DFT results

r²SCAN predicts that monoclinic PbPu(HF2)2F4 in C2/m has a site moments (Pu) of 3.50 μB.

HSE gives rhombohedral NaFeO3 in R-3 a lowest optical phonon at the zone centre (negative if imaginary) of 184.4 cm⁻¹.

r²SCAN predicts that rhombohedral KTiS2 in R3m has a states at the Fermi level of 0.29 per eV per atom.

HSE12s predicts that the (110) surface of ScNi2Ga in Fm-3m (10.5 Å film) has a calculated band gap of 0.0 eV.

r2SCAN+U gives monoclinic Mn4O7F in P21 a nearest neighbours (Mn–O) of 1.82 Å and a nearest neighbours (Mn–F) of 1.98 Å.

r²SCAN predicts that monoclinic LaY5Sb6 in C2/m has a formation energy of -1.4 eV/atom.

r²SCAN predicts that monoclinic V4Rh3Ir2 in C2/m has a resistivity times mean free path along worst axis of 19.9 ×10⁻¹⁶ Ω m².

r²SCAN predicts that Sc4P3Se in Cmmm has a highest phonon energy of 44 meV.

r²SCAN predicts that Pd3Au8 in C2/m has a formation energy of -0.1 eV/atom.

r2SCAN+rVV10 with HSE06 band edges predicts that ZnPdF6(01-12) on 4H SiC(11-20) has a valence offset (film less substrate) of -1.72 eV and a conduction offset (film less substrate) of -0.964 eV.

r²SCAN predicts that hexagonal Ti6RuBi2 in P-62m has a quadrupole coupling size (Bi) of 144 MHz and a highest NQR line (Bi) of 24.1 MHz.

r²SCAN predicts that orthorhombic Au14ZnGa in Cmmm has a unscreened plasma energy of free electrons of 7.10 eV, a least unscreened plasma energy over polarisations of 6.98 eV, a plasmonic quality −ε1/ε2 at 633 nm of 2.4, a sunlight absorbed by an opaque piece of 22 %, a daylight through a 10 nm film of 49 % and a width of hyperbolic range of 0.00 eV.

r2SCAN+rVV10 with HSE06 band edges gives a zinc atom occupying an indium lattice site in InAs a transition level above valence band (0/-1) of 0.02 eV and a transition level below conduction band (0/-1) of 0.40 eV. Experimentally, InAs (F-43m) has a defect level above the valence band of 25 meV (for Zn, acceptor) and a defect level above the valence band of 10 meV, or 0.01 eV (for Zn, acceptor).

r²SCAN gives cubic La12Ni6Te in Im-3 a quadrupole coupling size (Ni) of 28.6 MHz, a highest NQR line (Ni) of 14.8 MHz and a field gradient Vzz (Te) of 0.00 ×10²¹ V/m².

HSE06 + SOC gives positive charge carriers (holes) in monoclinic Ba5TeS4 in C2/m a Seebeck coefficient at 300 K (doping 1e+18 per cm³) of 524 μV/K, a Seebeck coefficient at 300 K (doping 1e+19 per cm³) of 330 μV/K, a Seebeck coefficient at 300 K (doping 1e+20 per cm³) of 158 μV/K and a Seebeck coefficient at 300 K (doping 1e+21 per cm³) of 27 μV/K.

r²SCAN gives the (221) surface of tetragonal Ta3B2 in P4/mbm a surface energy of 3.5 J/m2.